Y8FeNi7Bi8 (space group F-43m, No. 216), (110) face | DFT-r2SCAN | surface energy per unit area: 1.15 J/m^2
KIn3Br4 (space group Cmmm, No. 65) | DFT-PBEsol | calculated band gap Eg: 1.11 eV